Task: estimate the derived from HSE06, and from the study of self-trapping (r2SCAN+rVV10, with the carrier's self-interaction removed), with any spin-orbit correction result for CaSnO₃ (calcium tin oxide) (Pnma, No. 62).
Answer: calculated band gap, with any spin-orbit shift, less the depth of the self-trapped hole's level 2.62 eV

Q: What does derived from HSE06, and from the study of self-trapping (r2SCAN, with the carrier's self-interaction removed), with any spin-orbit correction give for MgZn(NH2)2F2 (P21)?
A: The calculated band gap, with any spin-orbit shift, less the depth of the self-trapped hole's level is 2.43 eV.

Task: estimate the derived from HSE06, and from the study of self-trapping (r2SCAN+rVV10, with the carrier's self-interaction removed), with any spin-orbit correction result for C₄H₄I₂ (P1̄, No. 2).
Answer: calculated band gap, with any spin-orbit shift, less the depth of the self-trapped hole's level 3.25 eV

Q: What does derived from HSE06, and from the study of self-trapping (r2SCAN, with the carrier's self-interaction removed), with any spin-orbit correction give for Na₃AgY₄CdF₁₈ (P3, No. 143)?
A: The calculated band gap, with any spin-orbit shift, less the depth of the self-trapped hole's level is 1.98 eV.